{"compound": "Ga2MgZr", "space_group": "P4/mmm, No. 123", "method": "r2SCAN", "mean net atomic charge of Mg from Bader analysis [e]": 1.51, "mean net atomic charge of Zr from Bader analysis [e]": 0.95, "mean net atomic charge of Ga from Bader analysis [e]": -1.23}
{"compound": "GeIn2Te6", "space_group": "C2/c, No. 15", "method": "r2SCAN+rVV10", "m*_DOS (electrons) [m_e]": 2.0, "CB effective density of states at 300 K [per cm³]": 7.3e+19, "splitting between the lowest and second-lowest conduction bands [eV]": 0.09, "mh [m_e]": 1.2, "hole DOS effective mass [m_e]": 1.9, "valence-band effective DOS at 300 K [per cm³]": 6.4e+19}
{"compound": "MgPd2Sb", "space_group": "P63/mmc, No. 194", "method": "r2SCAN", "resistivity–mean free path product along the worst axis [×10⁻¹⁶ Ω m²]": 20.8}
{"compound": "NaCl-type tin selenide", "method": "r2SCAN with spin–orbit coupling", "remark": "The undoped crystal's own electrons and holes change the coefficient by 10 μV/K or more up to 10¹⁸ per cm³ at 300 K, up to 10¹⁹ at 600 K and up to 10²⁰ at 900 K, and the second set's often at heavier doping and lower temperature too. Those values, of which some even have their sign reversed, hang on the gap, and on giving electrons and holes the same relaxation time. r2SCAN usually makes a gap too narrow. HSE06 gives these bands a gap of 0.20 eV", "intrinsic carrier concentration at 300 K [per cm³]": 7.5e+17, "intrinsic carrier concentration at 600 K [per cm³]": 1.2e+19, "intrinsic carrier concentration at 900 K [per cm³]": 3.9e+19}
{"compound": "Al2Fe15Nd2", "space_group": "R-3m, No. 166", "method": "r2SCAN", "remark": "metallic, and in good metals electrons carry most of the heat", "B/G": 2.32, "longitudinal sound velocity [km/s]": 5.07, "transverse sound velocity [km/s]": 2.65, "average sound speed v_avg [km/s]": 2.97, "Debye temperature θD [K]": 363, "amorphous limit of the lattice thermal conductivity [W/m·K]": 0.98}
{"compound": "gadolinium pyrosilicate (Gd2Si2O7)", "space_group": "Pnma, No. 62", "method": "PBEsol", "low-frequency dielectric constant": 11}
{"compound": "Ag2BeSe4Si", "space_group": "I-4, No. 82", "method": "r2SCAN", "EFG Vzz (Be) [×10²¹ V/m²]": 0.00, "EFG Vzz (Si) [×10²¹ V/m²]": -0.039, "electric field gradient asymmetry η at the silicon nucleus": 0.00, "EFG Vzz (Se) [×10²¹ V/m²]": 24.6, "electric field gradient asymmetry η at the selenium nucleus": 0.35}
{"compound": "C3H6N8", "space_group": "P-1, No. 2", "method": "r2SCAN+rVV10", "mh* at 4° from [110] [m_e]": 1.4, "mh* at 22° from [10−1] [m_e]": 20, "mh* at 18° from [1−11] [m_e]": 38}
{"compound": "cubic BaMoO3(110) grown on tetragonal CuBSe2(101)", "method": "r2SCAN+rVV10", "remark": "this method failed a lab check: work of separation", "separation work [J m⁻²]": 1.07}
{"compound": "CdCl6V2", "space_group": "C2/m, No. 12", "system": "Cr_{V} defect, site fraction 1/6", "method": "DD-r2SCANH", "remark": "not the ground state; doubtful", "computed maximum gap around the Fermi energy [eV]": 3.821}
{"compound": "PSbSnZn", "space_group": "Cc, No. 9", "method": "HSE06 with spin–orbit coupling", "undoped electrical conductivity over relaxation time at 600 K [×10¹⁸ per Ω m s]": 0.00049, "undoped electrical conductivity over relaxation time at 900 K [×10¹⁸ per Ω m s]": 0.021}
{"compound": "S2ScTl", "space_group": "P63/mmc, No. 194", "method": "PET-OMAD-S+D3(BJ) (machine-learned potential)", "atomic volume [Å³/atom]": 21}
{"compound": "CrFe2Pd6", "space_group": "Fmmm, No. 69", "method": "r2SCAN with spin–orbit coupling", "magnetic hardness parameter √(K/(μ₀M_s²))": 1.01, "BH_max limit [kJ/m³]": 32, "spin magnetization [T]": 0.40}
{"compound": "S5V3", "space_group": "P1, No. 1", "method": "r2SCAN+U and PBEsol+U", "remark": "signs depend on the cell's orientation", "piezoelectric modulus d11 [pC/N]": 7.3, "piezoelectric modulus d12 [pC/N]": 8.5, "piezoelectric modulus d13 [pC/N]": -13.3, "piezoelectric modulus d14 [pC/N]": 5.6, "piezoelectric modulus d15 [pC/N]": -4.6, "piezoelectric modulus d16 [pC/N]": -4.5}
{"compound": "Au12Ba2Ga7", "space_group": "P-3, No. 147", "method": "r2SCAN", "mean Ba Bader volume [Å^3]": 24.5, "mean Au Bader volume [Å^3]": 22.9, "mean Ga Bader volume [Å^3]": 14.2}
{"compound": "GaBr3", "space_group": "P21/c", "method": "BLYP", "remark": "it relaxed far from the starting structure", "heat of formation [eV per atom]": -0.9, "experiment": "GaBr3 (phase not stated): formation enthalpy -386.6 kJ/mol (298 K)"}
{"compound": "CaMo2O4", "space_group": "Fd-3m, No. 227", "method": "r2SCANh", "r²SCANh bandgap Eg [eV]": 2.77, "ΔEg (smallest vertical gap minus band gap, r²SCANh) [eV]": 0.04}
{"compound": "HfMn2Ga5", "space_group": "I4/mmm", "method": "r2SCAN", "remark": "metallic, and in good metals electrons carry most of the heat", "B/G": 1.44, "longitudinal sound velocity [km/s]": 4.70, "transverse sound velocity [km/s]": 2.82, "average sound speed v_avg [km/s]": 3.12, "Debye temperature θD [K]": 374, "amorphous limit of the lattice thermal conductivity [W/m·K]": 0.93}
{"compound": "FeGaRu2", "space_group": "P4/mmm, No. 123", "method": "r2SCAN", "computed band gap Eg [eV]": 0.0}
{"compound": "AlLa2Ni2", "space_group": "P4/mbm, No. 127", "method": "r2SCAN", "resistivity–mean free path product along the worst axis [×10⁻¹⁶ Ω m²]": 18.4}
{"compound": "hexagonal ZnO(10-10)/tetragonal RbAlF4(100) junction", "method": "r2SCAN+rVV10 with HSE06 band edges", "valence band lineup (ZnO measured from RbAlF4) [eV]": 2.41, "conduction band lineup (ZnO measured from RbAlF4) [eV]": -4.73}
{"compound": "Mn3Ni2O24P6W", "space_group": "P1, No. 1", "method": "HSE06", "computed direct band gap [eV]": 1.51, "bandgap calculated with spin–orbit coupling (SOC) [eV]": 1.49}
{"compound": "InSZr3", "space_group": "Cmcm, No. 63", "method": "r2SCAN", "bulk modulus [GPa]": 119}
{"compound": "C13H14ClN3O3Pt", "space_group": "P-1, No. 2", "method": "r2SCAN+rVV10", "EFG Vzz (Cl) [×10²¹ V/m²]": 16.6, "electric field gradient asymmetry η at the chlorine nucleus": 0.34, "unsigned quadrupole coupling constant (QCC) of Cl [MHz]": 32.9, "highest nuclear quadrupole resonance frequency of chlorine [MHz]": 16.7}
{"compound": "P4Pt4Zr3", "space_group": "I-42m, No. 121", "method": "PET-OMAD-S (machine-learned potential)", "softest optical mode frequency at q = 0 (negative if unstable) [cm-1]": -41.96}
{"compound": "GeNb4Ni", "space_group": "P4/mcc, No. 124", "method": "r2SCAN", "real relative permittivity (n² − k²) at 633 nm": 0.18, "imaginary part of the dielectric function at 633 nm": 30}
{"compound": "Co5InY12", "space_group": "Immm, No. 71", "method": "r2SCAN", "bulk modulus [GPa]": 55}
{"compound": "InS4Sc2(1 0 0)", "space_group": "C2/m, No. 12", "method": "r2SCAN", "surface formation energy [J m⁻²]": 0.5}
{"compound": "GaIr2Zn(1 1 0)", "space_group": "P4/mmm, No. 123", "system": "d_slab = 6.4 Å", "method": "PBEsol", "WF [eV]": 5.0}
{"compound": "Bi2O6S(1 1 0)", "space_group": "C2/c, No. 15", "method": "r2SCAN", "surface formation energy [J m⁻²]": 0.5}
{"compound": "CaCuGeO4·H2O", "space_group": "P21/c, No. 14", "method": "r2SCAN", "hole effective mass at 7° from the a axis [m_e]": 22}
{"compound": "strontium dialuminate (SrAl4O7)", "space_group": "Pmn21, No. 31", "system": "positive charge carriers (holes)", "method": "HSE06 with spin–orbit coupling", "remark": "The holes are so heavy that they may hop rather than move in bands, which the calculation assumes", "S (900 K, doping 1e+18 cm⁻³) [μV K⁻¹]": 843, "S (900 K, doping 1e+19 cm⁻³) [μV K⁻¹]": 645, "S (900 K, doping 1e+20 cm⁻³) [μV K⁻¹]": 446, "S (900 K, doping 1e+21 cm⁻³) [μV K⁻¹]": 250}